crystal	symmetry	functional	result
Ca6Mg2O	Fm-3m, #225	r²SCAN	conventional cell volume (36 atoms) 1074 Å³; volume per atom 29.84 Å³
CsKLi2S2	P4mm	GGA-PBEsol	cell volume V 141.5 Å³; number of atoms in the cell 6
wurtzite CdTe	P6_3mc, #186	PBE+D3	cell volume 139.9 Å³; number of atoms in the cell 4; volume per atom 34.98 Å³
InGaSc2O6	Cm, #8	GGA-PBE	unit cell volume 244.7 Å³; number of atoms in the cell 20
VRh4Zn3	R-3m, #166	r²SCAN	cell volume (hexagonal axes, Z = 3) 319.4 Å³; volume per atom 13.31 Å³
NaMnTiBr6	P312, #149	r²SCAN+U+rVV10	unit-cell volume (Z = 1) 251.0 Å³
TiIrAl3	Pm-3m, #221	r²SCAN	volume of the unit cell (Z = 3) 230.4 Å³; volume per atom 15.36 Å³
Ba7S3F8	R-3m	r²SCAN+rVV10	cell volume V (hexagonal axes, 54 atoms) 1285 Å³
HfZrIr2Sb2	P-42m, #111	LDA	volume of the conventional unit cell (12 atoms) 250.3 Å³
CaO2	Pa-3, #205	r²SCAN	volume of the conventional unit cell 158.5 Å³; number of formula units Z 4
LiTb16P15	Im-3m, #229	r²SCAN	unit cell volume 1488 Å³; number of atoms in the cell 64
Ca2Pd	Pnma, #62	r²SCAN	volume of the conventional unit cell 325.3 Å³; number of atoms in the cell 12
NaLiSn2Cl6	R3, #146	PET-MAD-S 1.6 (machine-learned potential)	volume of the unit cell (hexagonal axes, 30 atoms) 847.3 Å³
CdHgZn2S4	P3m1, #156	r²SCAN	unit cell volume (16 atoms) 360.7 Å³
SrZr2Pt2	I4/mmm	r²SCAN	unit-cell volume 238.0 Å³; number of atoms in the cell 10
Rb2HPO3	Pnma, #62	r²SCAN	unit cell volume (28 atoms) 505.1 Å³
CaAlF6	Fm-3m, #225	r²SCAN-L	conventional cell volume 524.0 Å³; number of formula units Z 4; volume per atom 16.37 Å³
In2Al2NP3	P3m1, #156	r²SCAN	volume of the conventional unit cell 163.7 Å³; number of atoms in the cell 8
1T-HfSe2	P-3m1, #164	r²SCAN+D4	conventional cell volume (Z = 1) 77.19 Å³; volume per atom 25.73 Å³
Heusler ZrPd2In	-	r²SCAN	cell volume 285.7 Å³; number of formula units Z 4; volume per atom 17.86 Å³
Al3B5N8	Imm2, #44	PBE+D3(BJ)	unit cell volume 334.4 Å³; number of formula units Z 2
Ti3HfCN3	R3m, #160	optB88-vdW	unit cell volume (hexagonal axes, 24 atoms) 246.4 Å³
BaCuSF	P4/nmm, #129	r²SCAN+D3(BJ)	unit cell volume (Z = 2) 149.0 Å³
Zn7Be7Se10S4	Fdd2, #43	r²SCAN	volume of the unit cell (224 atoms) 4229 Å³